AuC$_{2}$Y [Amm2, No. 38] | MACE-MPA-0 (machine-learned potential) | unit cell volume (Z = 2) 116.6 Å³
CMg$_{2}$ [Fm$\bar{3}$m, No. 225] | MS2 | volume of the unit cell 158.4 Å³ | number of atoms in the cell 12 | volume per atom 13.20 Å³
AuCu3-type ScIn3 [Pm-3m] | DFT (r2SCAN) | unit-cell volume 90.60 Å³ | number of atoms in the cell 4 | volume per atom 22.65 Å³
BiLaO$_{2}$Y [I4mm, No. 107] | DFT (r2SCAN) | unit cell volume 218.8 Å³ | number of atoms in the cell 10
CaCoRuSi$_{2}$ [I$\bar{4}$m2, No. 119] | DFT (r2SCAN) | unit cell volume (Z = 2) 159.1 Å³ | volume per atom 15.91 Å³
GeMgO$_{4}$Zn [Imma, No. 74] | rigid-ion Morse (force field) | unit cell volume 290.6 Å³ | number of atoms in the cell 28
CeThO4 [P4/mmm] | r2SCAN+D4 | unit-cell volume (6 atoms) 83.76 Å³
Ag$_{16}$Ge$_{8}$Hg$_{7}$O$_{32}$Pd [P1, No. 1] | DFT (r2SCAN) | unit cell volume 939.5 Å³ | number of formula units Z 1
Ca$_{6}$Sn$_{13}$Te$_{20}$ [P4/mmm, No. 123] | r2SCAN+rVV10 | unit-cell volume 1258 Å³ | number of formula units Z 1 | volume per atom 32.25 Å³
Sr2Cu2Al [C2/c] | DFT (r2SCAN) | cell volume V (20 atoms) 498.2 Å³
PtRh$_{2}$Sn$_{3}$Y$_{3}$ [P$\bar{6}$2m, No. 189] | DFT (r2SCAN) | volume of the conventional unit cell (9 atoms) 191.1 Å³
Al$_{3}$Ru [Pm$\bar{3}$n, No. 223] | TM | unit cell volume 114.7 Å³ | number of atoms in the cell 8
MgS$_{6}$Zn$_{5}$ [Pmm2, No. 25] | PET-OMAD-S+D3(BJ) (machine-learned potential) | volume of the conventional unit cell (12 atoms) 230.2 Å³
LiPSr [P4/nmm, No. 129] | GAM | conventional cell volume 132.8 Å³ | number of atoms in the cell 6 | volume per atom 22.13 Å³
Cd$_{5}$MgTe$_{6}$ [R3, No. 146] | AM05 | volume of the unit cell (hexagonal axes) 1251 Å³ | number of formula units Z 3 | volume per atom 34.76 Å³
ordered Hg$_{0.5}$Cd$_{0.5}$I$_{2}$ [Pban, No. 50] | vdW-DF-cx | unit cell volume 479.2 Å³ | number of atoms in the cell 12